Simulation summary

Ruddlesden–Popper Sr3Zr2O7 (Cmc21) / r2SCAN+rVV10 / total spin moment 0.00 μB per formula unit
MgWF6 (R-3) / r2SCAN+U / magnetic moment 2.0 μB/formula unit